DFT results

DFT (r2SCAN) predicts that t-CPPD (Ca2P2O7·2H2O) has an isochoric heat capacity C_V at T = 50 K of 34 J/(mol K), an isochoric heat capacity C_V at T = 100 K of 104 J/(mol K), an isochoric heat capacity C_V at T = 200 K of 192 J/(mol K), an isochoric heat capacity C_V at T = 298 K of 246 J/(mol K), an isochoric heat capacity C_V at T = 600 K of 330 J/(mol K) and an isochoric heat capacity C_V at T = 1000 K of 371 J/(mol K).
DFT (r2SCAN) gives Co3VTi4 (space group Pmmm) an E_hull of 32 meV/atom, a cohesive energy of 4.98 eV/atom, a Fermi-level density of states of 0.67 per eV per atom, an unrenormalised electronic heat capacity coefficient of 12.56 mJ/(mol K²) and a theoretical density of 6.27 g/cc.
r2SCAN+rVV10 gives Y6BeBr10 (space group P-1) an E_hull of 11 meV/atom, a cohesive energy of 4.36 eV/atom, a Fermi-level density of states of 0.42 per eV per atom, an unrenormalised electronic heat capacity coefficient of 17.0 mJ/(mol K²) and a theoretical density of 4.44 g/cc.
DFT (r2SCAN) predicts that SrSi2O5 (space group Cmce) has an isochoric heat capacity C_V at T = 50 K of 12.8 J/(mol K), an isochoric heat capacity C_V at T = 100 K of 40.0 J/(mol K), an isochoric heat capacity C_V at T = 200 K of 92.8 J/(mol K), an isochoric heat capacity C_V at T = 298 K of 128.8 J/(mol K), an isochoric heat capacity C_V at T = 600 K of 174.4 J/(mol K) and an isochoric heat capacity C_V at T = 1000 K of 189.6 J/(mol K).
PBEsol+DMFT predicts that LaFeC2 (space group Cc) has a γ of 11.872 mJ/(mol K²).
r2SCAN+rVV10, harmonic, at constant volume predicts that SnPO3Cl3 (space group P-1) (remark: relaxed again to a c axis 7% shorter than its try's) has a constant-volume heat capacity at 298 K (r2SCAN, harmonic approximation) of 152.0 J/(mol K).
r2SCAN+rVV10 gives cesium tetrachlorocuprate(II) (Cs2CuCl4) (space group Pnma) an isochoric heat capacity C_V at T = 50 K of 93.1 J/(mol K), an isochoric heat capacity C_V at T = 100 K of 133.7 J/(mol K), an isochoric heat capacity C_V at T = 200 K of 160.3 J/(mol K), an isochoric heat capacity C_V at T = 298 K of 167.3 J/(mol K), an isochoric heat capacity C_V at T = 600 K of 172.9 J/(mol K) and an isochoric heat capacity C_V at T = 1000 K of 173.6 J/(mol K).
DFT (r2SCAN) gives Mg5Rh6Bi (space group Cmmm) an E_hull of 0.0 meV/atom, a cohesive energy of 4.11 eV/atom, a Fermi-level density of states of 0.34 per eV per atom, an unrenormalised electronic heat capacity coefficient of 9.6 mJ/(mol K²), a theoretical density of 8.56 g/cc and an E_form (SOC) of -0.469 eV/atom.
DFT (r2SCAN) predicts that Nb4WMo (space group Cmmm) has an E_hull of 8 meV/atom, a cohesive energy of 6.62 eV/atom, a Fermi-level density of states of 0.90 per eV per atom, an unrenormalised electronic heat capacity coefficient of 12.78 mJ/(mol K²), a theoretical density of 10.5 g/cc and an E_form (SOC) of -0.056 eV/atom.
PBEsol+DMFT predicts that the (110) surface of Ir3Ni (space group P4/mmm) (3.8 Å film) has a γ of 19.436 mJ/(mol K²).
DFT (r2SCAN) predicts that Ga5Mo (space group P6_322) has an E_hull of 112 meV/atom, a cohesive energy of 3.34 eV/atom, a Fermi-level density of states of 0.14 per eV per atom, an unrenormalised electronic heat capacity coefficient of 1.92 mJ/(mol K²) and a theoretical density of 7.90 g/cc.
DFT (r2SCAN) gives SrLaIn6 (space group Pmm2) an E_hull of 61 meV/atom, a cohesive energy of 3.00 eV/atom, a Fermi-level density of states of 0.41 per eV per atom, an unrenormalised electronic heat capacity coefficient of 7.60 mJ/(mol K²) and a theoretical density of 6.75 g/cc.
r2SCAN+rVV10 predicts that CuC2O2N2H10Cl2 (space group P-1) has a 50 K vibrational entropy of 27 J/(mol K), a 100 K vibrational entropy of 82 J/(mol K), a 200 K vibrational entropy of 182 J/(mol K), a 298 K vibrational entropy of 258 J/(mol K), a 600 K vibrational entropy of 435 J/(mol K) and a 1000 K vibrational entropy of 604 J/(mol K).
PBEsol+DMFT gives Mo3WN4 (space group P-6m2) a γ of 10.456 mJ/(mol K²).
DFT (r2SCAN) gives Ti5CN4 (space group R-3m) a 50 K vibrational entropy of 2 J/(mol K), a 100 K vibrational entropy of 20 J/(mol K), a 200 K vibrational entropy of 83 J/(mol K), a 298 K vibrational entropy of 146 J/(mol K), a 600 K vibrational entropy of 292 J/(mol K) and a 1000 K vibrational entropy of 412 J/(mol K).
DFT (r2SCAN) predicts that ScNi2Sn (space group P63/mmc) has an E_hull of 12 meV/atom, a cohesive energy of 4.67 eV/atom, a Fermi-level density of states of 0.33 per eV per atom, an unrenormalised electronic heat capacity coefficient of 3.08 mJ/(mol K²), a theoretical density of 7.56 g/cc and an E_form (SOC) of -0.525 eV/atom.
DFT (r2SCAN) predicts that Ir3TiZr2 (space group Immm) has an E_hull of 0.0 meV/atom, a cohesive energy of 7.24 eV/atom, a Fermi-level density of states of 0.31 per eV per atom, an unrenormalised electronic heat capacity coefficient of 4.44 mJ/(mol K²), a theoretical density of 13.01 g/cc and an E_form (SOC) of -0.990 eV/atom.
r2SCAN+U predicts that Na3CrF6 (space group P21/c) has a 50 K vibrational entropy of 18 J/(mol K), a 100 K vibrational entropy of 68 J/(mol K), a 200 K vibrational entropy of 169 J/(mol K), a 298 K vibrational entropy of 248 J/(mol K), a 600 K vibrational entropy of 408 J/(mol K) and a 1000 K vibrational entropy of 532 J/(mol K).
DFT (r2SCAN) gives InCu2BSe4 (space group I-4) an isochoric heat capacity C_V at T = 50 K of 64.0 J/(mol K), an isochoric heat capacity C_V at T = 100 K of 121.6 J/(mol K), an isochoric heat capacity C_V at T = 200 K of 165.6 J/(mol K), an isochoric heat capacity C_V at T = 298 K of 181.6 J/(mol K), an isochoric heat capacity C_V at T = 600 K of 194.4 J/(mol K) and an isochoric heat capacity C_V at T = 1000 K of 197.6 J/(mol K).
r2SCAN+rVV10 gives samarium ditelluride (SmTe2) (space group P4/nmm) (remark: 4f levels left out) an E_hull of 16 meV/atom, a Fermi-level density of states of 0.18 per eV per atom, an unrenormalised electronic heat capacity coefficient of 1.26 mJ/(mol K²), a theoretical density of 7.53 g/cc and an E_form (SOC) of -1.445 eV/atom.
DFT (r2SCAN) predicts that Sc3MoB7 (space group Cmcm) has an E_hull of 70 meV/atom, a cohesive energy of 6.33 eV/atom, a Fermi-level density of states of 0.14 per eV per atom, an unrenormalised electronic heat capacity coefficient of 3.6 mJ/(mol K²) and a theoretical density of 4.45 g/cc.
r2SCAN+rVV10 predicts that AsP3 (space group Cm) has a 50 K vibrational entropy of 13.2 J/(mol K), a 100 K vibrational entropy of 36.0 J/(mol K), a 200 K vibrational entropy of 77.6 J/(mol K), a 298 K vibrational entropy of 109.6 J/(mol K), a 600 K vibrational entropy of 174.0 J/(mol K) and a 1000 K vibrational entropy of 223.6 J/(mol K).
DFT (r2SCAN) gives Os2Y3O10 (space group P-1) an E_hull of 36 meV/atom, a cohesive energy of 6.31 eV/atom, a Fermi-level density of states of 0.08 per eV per atom, an unrenormalised electronic heat capacity coefficient of 2.9 mJ/(mol K²), a theoretical density of 7.53 g/cc and an E_form (SOC) of -2.510 eV/atom.
PBEsol+DMFT gives V2CO (space group Cmcm) a γ of 5.948 mJ/(mol K²).
DFT (r2SCAN) gives PtBiSe (space group P3m1) an E_hull of 57 meV/atom, a cohesive energy of 3.83 eV/atom, a Fermi-level density of states of 0.49 per eV per atom, an unrenormalised electronic heat capacity coefficient of 3.48 mJ/(mol K²), a theoretical density of 11.35 g/cc and an E_form (SOC) of -0.289 eV/atom.
DFT (r2SCAN) predicts that CuAgAl2Te4 (space group I-4) has an orientation-averaged linear thermal expansion coefficient α_L(300 K) of 8.589 ×10⁻⁶ K⁻¹, a heat-capacity-weighted average of the mode Grüneisen parameters at room temperature of 0.990, a constant-pressure heat capacity at room temperature of 189.76 J/(mol K) and a standard entropy at 298.15 K of 316.32 J/(mol K).
DFT (r2SCAN) gives Al3CuPd2Sc3 (space group P-62m) an E_hull of 4 meV/atom, a cohesive energy of 4.64 eV/atom, a Fermi-level density of states of 0.54 per eV per atom, an unrenormalised electronic heat capacity coefficient of 11.43 mJ/(mol K²) and a theoretical density of 5.31 g/cc.
DFT (r2SCAN) predicts that potassium closo-dodecaborate (K2B12H12) (space group Fm-3) has an isochoric heat capacity C_V at T = 50 K of 57 J/(mol K), an isochoric heat capacity C_V at T = 100 K of 88 J/(mol K), an isochoric heat capacity C_V at T = 200 K of 151 J/(mol K), an isochoric heat capacity C_V at T = 298 K of 244 J/(mol K), an isochoric heat capacity C_V at T = 600 K of 434 J/(mol K) and an isochoric heat capacity C_V at T = 1000 K of 533 J/(mol K).
DFT (r2SCAN) predicts that InMg4Sr5 (space group P4/mmm) has an E_hull of 54 meV/atom, a cohesive energy of 1.97 eV/atom, a Fermi-level density of states of 0.82 per eV per atom, an unrenormalised electronic heat capacity coefficient of 19.2 mJ/(mol K²) and a theoretical density of 2.99 g/cc.
PBEsol+DMFT gives IrRh3 (space group P6_3/mmc) a γ of 15.068 mJ/(mol K²).
r2SCAN+rVV10 predicts that Al2MnTe4 (space group I-42m) has an isochoric heat capacity C_V at T = 50 K of 69.3 J/(mol K), an isochoric heat capacity C_V at T = 100 K of 114.8 J/(mol K), an isochoric heat capacity C_V at T = 200 K of 151.9 J/(mol K), an isochoric heat capacity C_V at T = 298 K of 163.8 J/(mol K), an isochoric heat capacity C_V at T = 600 K of 171.5 J/(mol K) and an isochoric heat capacity C_V at T = 1000 K of 173.6 J/(mol K).
DFT (r2SCAN) predicts that Zr3PuCa4N8 (space group R-3m) has an E_hull of 8 meV/atom, a cohesive energy of 5.86 eV/atom, a Fermi-level density of states of 0.006 per eV per atom, an unrenormalised electronic heat capacity coefficient of 0.21 mJ/(mol K²), a theoretical density of 5.98 g/cc and an E_form (SOC) of -1.688 eV/atom.